Calculated properties

Within HSE06, Cs2CaH2Cl2 (I4/mmm) is found to have a computed minimum direct energy gap of 5.30 eV. Within r²SCAN, orthorhombic ErPdGa (Pnma) is found to have an Er 5d electron count per atom (filled states) of 2.0, an occupied Er 5d band center relative to the Fermi level of -2.60 eV, a Pd 4d electron count per atom (filled states) of 9.2, an occupied Pd 4d band center relative to the Fermi level of -3.65 eV, a Ga 4s electron count per atom (filled states) of 1.2 and an occupied Ga 4s band center relative to the Fermi level of -6.69 eV.